Computed values

crystal & symmetry & method & result \\
\hline
rhombohedral Na2SiSO6 & R3 & GGA-PBEsol & cell volume V (hexagonal axes, Z = 3) 295.3 Å³; volume per atom 9.844 Å³ \\
monoclinic Zn3Sn3Se5Te & C2/m & GGA-PBEsol & unit cell volume (Z = 2) 557.6 Å³ \\
rhombohedral BaAuZnIn & R3m & optB88-vdW & unit cell volume (hexagonal axes) 335.6 Å³; number of formula units Z 3 \\
Co3Ge2Se2 & R-3m & GGA-PBEsol & unit cell volume (hexagonal axes) 299.9 Å³; number of formula units Z 3; volume per atom 14.28 Å³ \\
tetragonal MgGa2SiN4 & I-42m & r2SCAN+D3(BJ) & conventional cell volume (Z = 2) 173.4 Å³; volume per atom 10.84 Å³ \\
BaAu2AlSn & P4/nmm & MACE-MPA-0 (machine-learned potential) & unit cell volume 252.6 Å³; number of atoms in the cell 10; volume per atom 25.26 Å³ \\
rhombohedral Sr2TiBiSe6 & R-3 & r²SCAN & unit cell volume (hexagonal axes, Z = 3) 849.9 Å³ \\
BaMn2SnBi & P4/nmm & r²SCAN & unit cell volume (Z = 2) 283.6 Å³ \\
inverse trirutile Cr2WO6 & P42/mnm & r2SCAN+U+rVV10 & volume of the conventional unit cell (18 atoms) 185.8 Å³ \\
trigonal Pb2La4I3 & P-3m1 & r2SCAN+rVV10 & cell volume 344.5 Å³; number of formula units Z 1 \\
cubic MgZn3Se4 & P-43m & WC & cell volume 191.7 Å³; number of formula units Z 1; volume per atom 23.96 Å³ \\
orthorhombic SrTaNO2 & Ima2 & SevenNet-l3i5 (machine-learned potential) & volume of the unit cell (Z = 4) 268.5 Å³ \\
cubic MgZrIrGa & F-43m & DFT-LDA & unit cell volume (16 atoms) 253.3 Å³; volume per atom 15.83 Å³ \\
tetragonal HfScN2 & P4/mmm & GGA-PBE & conventional cell volume 46.17 Å³; number of atoms in the cell 4 \\
tetragonal Cs2NiPdC4N4Br2 & I4/mmm & r2SCANh & unit cell volume (28 atoms) 634.3 Å³; volume per atom 22.65 Å³ \\
rhombohedral Nb6V & R-3 & GGA-PBEsol & unit cell volume (hexagonal axes) 354.3 Å³; number of atoms in the cell 21 \\
tetragonal CdMg2S3 & I-4m2 & GGA-PBEsol & unit cell volume 279.0 Å³; number of formula units Z 2 \\
monoclinic SnGe12Si3 & Pm & r²SCAN & volume of the unit cell 367.1 Å³; number of formula units Z 1 \\
hexagonal Cd2SSe & P-6m2 & SevenNet-0 (machine-learned potential) & cell volume 90.35 Å³; number of formula units Z 1; volume per atom 22.59 Å³ \\
monoclinic Ca5Al2 & P21/m & r²SCAN & unit cell volume 455.1 Å³; number of formula units Z 2 \\
monoclinic Y6In3PN2 & C2/m & r²SCAN & volume of the conventional unit cell 546.8 Å³; number of atoms in the cell 24 \\
tetragonal Mg2TiNbIr2Zn2 & P-4m2 & r²SCAN & unit cell volume (Z = 1) 123.0 Å³ \\
Ag2SnSbSe4 & P2/m & r²SCAN & cell volume V (8 atoms) 187.3 Å³ \\
SrAl2C2 & P-3m1 & r²SCAN & conventional cell volume 70.63 Å³; number of formula units Z 1; volume per atom 14.13 Å³ \\